crystal & space group & functional & computed single-spin-channel band gap [eV] \\
\hline
Mn$_2$SSe$_3$ & #6 & HSE06 & 1.59 \\
Ac$_3$Zn$_2$CoO$_9$ (actinium zinc cobalt oxide) & #164 & HSE06 & 2.84 \\
O$_8$Pd$_3$Sb & #166 & HSE06 & 2.94 \\
Sr$_2$Ca$_6$Mn$_8$O$_{23}$ (strontium calcium manganese oxide) & #25 & HSE06 & 2.47 \\
Ag$_3$NiO$_8$P$_2$ & #12 & HSE06 & 3.56 \\
FeO$_7$P$_2$ & #11 & HSE06 & 8.01 \\
BaSrFe$_2$O$_6$ (barium strontium iron oxide) & #123 & HSE06 & 1.89 \\
RbNi$_2$F$_6$ (rubidium nickel fluoride) & #227 & HSE06 & 5.59 \\
RbPdPu2S4 & Cmcm & HSE06 & 2.22 \\
Na$_2$PaPuSe$_4$ (sodium protactinium plutonium selenide) & #10 & HSE06 & 3.13 \\